| Crystal | Symmetry | Case | Functional | Remark | Result | lab value |
|---|---|---|---|---|---|---|
| rhombohedral CsIn2AcBr6 | R3, no. 146 | - | r2SCAN+rVV10 | - | occupation n_5f per Ac atom 0.4; occupied Ac 5f band center relative to the valence band maximum -2.14 eV; occupation n_4p per Br atom 5.4; occupied Br 4p band center relative to the valence band maximum -2.19 eV | - |
| monoclinic Ba2SrCaS4 | P2/m, no. 10 | - | HLE17 | - | hole eff. mass (directional harmonic avg.) 0.838 mₑ | - |
| orthorhombic SrInI3 | Cmcm, no. 63 | - | r2SCAN+rVV10 | - | distance between the nearest strontium and iodine atoms 3.23 Å; distance between the nearest indium and iodine atoms 3.39 Å | - |
| a-Zn-In-O (cation ratio Zn:In = 71:29) | - | - | r2SCAN+rVV10 | a learned potential made the glass; this method failed its lab check; its conductivities tend to be low | κ_AF(100 K) 0.467 W/(m·K); κ_AF(150 K) 0.598 W/(m·K); κ_AF(200 K) 0.685 W/(m·K); κ_AF(250 K) 0.744 W/(m·K); κ_AF(400 K) 0.830 W/(m·K); κ_AF(500 K) 0.855 W/(m·K) | - |
| (001)-oriented orthorhombic Sr10Al4Si6O surface | Immm, no. 71 | terminated by 2 Sr, with Sr beneath | r2SCAN | - | specific surface energy 0.46 J m⁻² | - |
| MgCd2Se2S | Cmc21 | - | r2SCAN+rVV10 shifted to the HSE06 gap | - | calculated absorption onset energy minus bandgap 0.05 eV; direct absorption edge (α = 10 μm⁻¹) 3.66 eV; α_direct at λ = 589 nm 0.00 per μm; photovoltaic efficiency limit of a 0.5 μm film from direct optical transitions 12.1 % | - |
| monoclinic Rb2HgSnS4 | C2, no. 5 | - | HSE06 | - | calculated VBM–CBM gap 2.89 eV | - |
| ilmenite NaBiO3 | - | - | B3LYP | - | calculated VBM–CBM gap 2.80 eV | band gap 2.53 eV |
| Pd7Cd | Fm-3m | +2.4% uniaxial strain along [110] | optB86b-vdW | - | calculated VBM–CBM gap 0.00 eV | - |
| triclinic Cr3VTe8 | P-1, no. 2 | - | r2SCAN+rVV10 | - | V atomic magnetic moment μ(V) 1.48 μB | - |
| Ti0.256Zr0.744S2 | P-3m1, no. 164 | random-alloy phase | r2SCAN+rVV10 | - | mean Ti–S NN distance 2.45 Å; mean Zr–S NN distance 2.56 Å | - |
| monoclinic La4Ir2Cu | C2/m, no. 12 | - | r2SCAN | - | occupation n_3d per Cu atom 9.7; normalized first moment of the occupied Cu 3d projected density of states about E_F -3.13 eV | - |
| MgBeZnTe3 | P3m1 | - | HSE12s | - | volume 28.2 Å^3/atom | - |
| triclinic Cs40Na10CrAg9Bi20 | P-1, no. 2 | - | r2SCAN | the magnetic order is undecided | magnetic moment per atom 0.06 μ_B/atom | - |
| orthorhombic Ba2InSbS5 | Cmc21, no. 36 | holes | HSE06 with spin–orbit coupling | - | S at carrier concentration 1e+18 cm⁻³ and T = 600 K 635 uV/K; S at carrier concentration 1e+19 cm⁻³ and T = 600 K 437 uV/K; S at carrier concentration 1e+20 cm⁻³ and T = 600 K 243 uV/K; S at carrier concentration 1e+21 cm⁻³ and T = 600 K 69 uV/K | - |
| monoclinic In4As2NP | Cm, no. 8 | uniaxial strain ε = +3% along [001] | MACE-MPA-0 (machine-learned potential) | - | strain energy per atom 4.787 meV atom⁻¹; uniaxial stress (tension positive) 2.097 GPa | - |